Calculated properties

With AM05, we obtain for Ga12Th in Fm-3m a volume of the conventional unit cell of 1135 Å³, a number of formula units Z of 4 and a volume per atom of 21.84 Å³. Calculations on rock-salt tantalum(IV) carbide in Fm-3m with rev-vdW-DF2 yield a unit cell volume (Z = 4) of 89.05 Å³ and a volume per atom of 11.13 Å³. Calculations on CaSe2 in C2/c with OFR2 yield a cell volume (Z = 4) of 300.0 Å³. With r²SCAN, we obtain for Sc2Hf in Cm a unit cell volume of 284.6 Å³, a number of formula units Z of 4 and a volume per atom of 23.72 Å³.